* Nb2SN [P63/mmc]: DFT-PBEsol D(E) averaged from about 0.2 eV below to about 0.2 eV above EF 0.684 states/eV per atom, isotropic shear modulus μ (Hill approximation) 37.02 GPa, isotropic Young's modulus in the Voigt–Reuss–Hill (VRH) scheme 103.5 GPa, C11 179.9 GPa, C12 137.0 GPa, C13 184.1 GPa
* TaWSi2As2 [P4mm]: WC D(E) averaged from about 0.2 eV below to about 0.2 eV above EF 0.302 states/eV per atom
* PdAuIn2 [P4/mmm], at 10 GPa: DFT (LDA) D(E) averaged from about 0.2 eV below to about 0.2 eV above EF 0.232 states/eV per atom, mean Fermi velocity ⟨vF⟩ 11.69 10⁵ m/s
* Au5Al intermetallic [P4/mmm], under biaxial strain of -0.8% in the (001) plane: DFT-PBEsol D(E) averaged from about 0.2 eV below to about 0.2 eV above EF 0.277 states/eV per atom, avg. in-plane stress (+ = tension) -1.211 GPa